Ca-Cu-Zn compound Ca3Cu4Zn2 [C2/m] | r2SCAN meta-GGA | electric field gradient V_zz at Zn 6.85 ×10²¹ V/m² | zinc electric field gradient (EFG) asymmetry parameter 0.25 | Zn quadrupolar coupling constant C_Q (absolute value) 20.2 MHz | maximum zinc nuclear quadrupole resonance (NQR) frequency 5.99 MHz
lanthanum hafnium oxide La2HfO5 [Cmcm] | r2SCAN meta-GGA | electric field gradient V_zz at La -14.5 ×10²¹ V/m² | lanthanum electric field gradient (EFG) asymmetry parameter 0.95 | La quadrupolar coupling constant C_Q (absolute value) 72.2 MHz | maximum lanthanum nuclear quadrupole resonance (NQR) frequency 13.9 MHz | electric field gradient V_zz at Hf 19.4 ×10²¹ V/m² | hafnium electric field gradient (EFG) asymmetry parameter 0.94